Calculated properties

r2SCAN+SOC run on Sr-Ca-Ag compound SrCaAg in C2/m finished: energy of formation = -0.21 eV/atom
r2SCAN+U+rVV10 run on LaCu2O4 (lanthanum copper oxide) in C2/c finished: energy of formation = -1.88 eV/atom
LDA run on HfNbCSn in P-3m1 (remark: doubtful: it includes the strain energy of another functional's geometry) finished: energy of formation = -0.68 eV/atom
TPSS run on Ba2Pt2Au2BiAsSn2 in Pm (remark: doubtful: it includes the strain energy of another functional's geometry) finished: energy of formation = -0.69 eV/atom
r2SCAN run on Pd-In-Bi compound Pd5InBi in P4/mmm finished: energy of formation = -0.39 eV/atom
BEEF-vdW run on Sc3RhNi2 in P4/mmm (remark: doubtful: it includes the strain energy of another functional's geometry) finished: energy of formation = -0.68 eV/atom
r2SCAN run on Sc-Fe-Cu compound Sc3Fe7Cu2 in R-3m finished: energy of formation = -0.07 eV/atom
PBEsol run on Hf2Nb2Zn in I4/mmm finished: energy of formation = -0.11 eV/atom
r2SCAN+rVV10 run on Sn2SeS3 in R-3m finished: energy of formation = -0.50 eV/atom
r2SCAN run on Zr3V2Ge3 (zirconium vanadium germanide) in P6_3/mcm finished: energy of formation = -0.75 eV/atom
PBEsol run on Cu2InAlTe4 (copper indium aluminum telluride) in I-4 finished: energy of formation = -0.25 eV/atom
r2SCAN run on Ca4PbTe5 (calcium lead telluride) in I4/mmm finished: energy of formation = -1.64 eV/atom
r2SCAN+U run on Cs5NiO2(O2)2 in P-1 finished: energy of formation = -1.22 eV/atom
PET-OMAD-S (machine-learned potential) run on W-Ru-Pt compound W2RuPt in P4/mmm finished: energy of formation = -0.15 eV/atom
r2SCAN run on NdMoN3 (neodymium molybdenum nitride) in Pna2_1 finished: energy of formation = -1.04 eV/atom
SevenNet-0 (machine-learned potential) run on Y2CoPt3Si4 (yttrium cobalt platinum silicide) in P-4m2 finished: energy of formation = -1.03 eV/atom